SiV2 in Pnma | DFT-r2SCAN | states at the Fermi level per eV per atom of its element (V 3d): 0.35 | states at the Fermi level per eV per atom of its element (Si 3p): 0.025
MnN5Ti4 in I4/m | DFT-r2SCAN | states at the Fermi level per eV per atom of its element (Mn 3d): 0.46 | states at the Fermi level per eV per atom of its element (Ti 3d): 0.65 | states at the Fermi level per eV per atom of its element (N 2p): 0.11
CoRh2Ru in P4/mmm | DFT-r2SCAN | states at the Fermi level per eV per atom of its element (Co 3d): 0.94 | states at the Fermi level per eV per atom of its element (Ru 4d): 1.01 | states at the Fermi level per eV per atom of its element (Rh 4d): 0.66
C3Fe17Tm2 in R-3m | DFT-r2SCAN | states at the Fermi level per eV per atom of its element (Tm 5d): 0.49 | states at the Fermi level per eV per atom of its element (Fe 3d): 0.41 | states at the Fermi level per eV per atom of its element (C 2p): 0.62
NiRuSb4 in P2/m | DFT-r2SCAN | states at the Fermi level per eV per atom of its element (Ni 3d): 0.23 | states at the Fermi level per eV per atom of its element (Ru 4d): 0.26 | states at the Fermi level per eV per atom of its element (Sb 5s): 0.028 | states at the Fermi level per eV per atom of its element (Sb 5p): 0.15
AlIrNbNi in I-4m2 | DFT-r2SCAN | states at the Fermi level per eV per atom of its element (Nb 4d): 0.18 | states at the Fermi level per eV per atom of its element (Ni 3d): 0.18 | states at the Fermi level per eV per atom of its element (Ir 5d): 0.067 | states at the Fermi level per eV per atom of its element (Al 3p): 0.067
Ni2Sc3 in P-3m1 | DFT-r2SCAN | states at the Fermi level per eV per atom of its element (Sc 3d): 0.47 | states at the Fermi level per eV per atom of its element (Ni 3d): 0.17
Ag2BaSn2 in P4/nmm | DFT-r2SCAN | states at the Fermi level per eV per atom of its element (Ba 5d): 0.51 | states at the Fermi level per eV per atom of its element (Ag 4d): 0.084 | states at the Fermi level per eV per atom of its element (Sn 5s): 0.059 | states at the Fermi level per eV per atom of its element (Sn 5p): 0.66